## La3SbN2 (Pmmn)
r²SCAN+rVV10 results
magnetic moment per formula unit: 0.00 μB

## As2Te2S (R-3m)
rev-vdW-DF2 results
magnetic moment per formula unit: 0.00 μB

## MnB2 (P6/mmm)
optB88-vdW results
magnetic moment per formula unit: 0.00 μB

## Fe5RhAl6 (Cmmm)
DFT-r2SCAN results
magnetic moment per formula unit: 0.00 μB

## trirutile-type NiTa2O6
r²SCAN+U results
magnetic moment per formula unit: 0.00 μB

## BaLaCuO4 (I4mm)
DFT-r2SCAN results
magnetic moment per formula unit: 0.00 μB

## SrBiO3 (R-3)
DFT-HSE06 results
magnetic moment per formula unit: 0.00 μB

## ZnBe4O5 (I-4m2)
DFT-r2SCAN results
magnetic moment per formula unit: 0.00 μB

## Pt2VGa (I4/mmm)
DFT-r2SCAN results
magnetic moment per formula unit: 0.00 μB

## CsVBr3 (P6_3/mmc)
r²SCAN+U+rVV10 results
magnetic moment per formula unit: 0.00 μB

## Li2CoO3 (P2_1/m)
r²SCAN+U results
magnetic moment per formula unit: 0.00 μB

## Ca2BeSi2 (Cmcm)
DFT-r2SCAN results
magnetic moment per formula unit: 0.00 μB

## Gd4CON2 (R-3m)
DFT-r2SCAN results
remark: the magnetic order is undecided
magnetic moment per formula unit: 0.00 μB

## Ni2Pt6Ga (C2/m)
DFT-r2SCAN results
magnetic moment per formula unit: 2.68 μB

## MgBe2AlN3 (R3m)
DFT-HSE06 results
magnetic moment per formula unit: 0.00 μB

## P4S3 (Pnma)
r²SCAN+rVV10 results
magnetic moment per formula unit: 0.00 μB